Calculated properties

* IrTiInO6 (P4_2nm, #102): DFT (r2SCAN) elastic constant C11 270 GPa, elastic constant C12 200 GPa, elastic constant C13 173 GPa, elastic constant C33 413 GPa, elastic constant C44 95.2 GPa, elastic constant C66 185 GPa